First-principles data

Formula; Symmetry; Case; Functional; Remark; Result; experiment
Na₂TlVBr₆ (sodium thallium vanadium bromide); P1; -; r2SCAN+U+rVV10; -; volume 29.8 Å³/atom; -
Sn(100) on BN(0001) (layered boron nitride structure); -; -; r2SCAN+rVV10; this method failed its lab check; "work of separation 0.34 J/m²; work of adhesion (at most twice the metal's surface energy) 0.34 J/m²; contact angle 115 degrees"; Sn on BN (hexagonal): work of adhesion 0.06 J/m² (1323 K, liquid metal, nonreactive, contact angle)
CdTe (cadmium telluride); -; (Hᵢ + Hᵢ) complex; HSE06; shallow levels aren't counted; only stable charge 0 e; -
Th3P4-type Nd₃S₄; -; -; r²SCAN; -; "reflectance (450 nm) 21 %; reflectance (550 nm) 17 %; reflectance (633 nm) 19 %; reflectance (650 nm) 20 %"; -
Y-Rh-Au compound YRhAu₂; P4/mmm; -; r²SCAN; -; "interband ε2 (0.5 eV) 9.2; interband ε2 (0.75 eV) 12; interband ε2 (1 eV) 23; interband ε2 (1.25 eV) 34; interband ε2 (1.5 eV) 43; interband ε2 (2 eV) 28"; -
CrSn₂O₆ (chromium tin oxide); P4₂/mnm; -1.6% uniaxial deformation along [110]; PBEsol; -; volume 11.1 Å³/atom; -
Ba₂Cu₂F₇ (barium copper fluoride); P1̄; -; r2SCAN with spin–orbit coupling; -; "orbital moments (spins along [1 −0.14 0.65], Cu) 0.025 μB; orbital moments (spins along [−0.10 1 −0.21], Cu) 0.025 μB"; -
Sc-Pt-Al compound Sc₁₁Pt₄Al₉; Cmmm; -; r²SCAN; -; "interband ε2 (0.5 eV) 53; interband ε2 (0.75 eV) 39; interband ε2 (1 eV) 32; interband ε2 (1.25 eV) 26; interband ε2 (1.5 eV) 24; interband ε2 (2 eV) 23"; -